C2H6KO6P (space group P21/c)
functional: r2SCAN+rVV10 shifted to the HSE06 gap
RI at 589 nm (along b): 1.52
n(589 nm, E ⊥ ab): 1.57
refractive index n_a at 589 nm: 1.59

ScGaTe2 (space group R-3m)
functional: r2SCAN+rVV10
rigidity modulus: 29.9 GPa
Young's modulus: 71.3 GPa
transverse contraction ratio: 0.19
mass per unit volume: 5.56 g/cm³
K: 38.4 GPa
elastic anisotropy index Aᵁ: 1.3

SnTiS2Se2 (space group P3m1)
functional: r²SCAN
calculated band gap: 0.29 eV

NaScZrO4 (space group Pmc21)
functional: HSE06
calculated band gap: 5.47 eV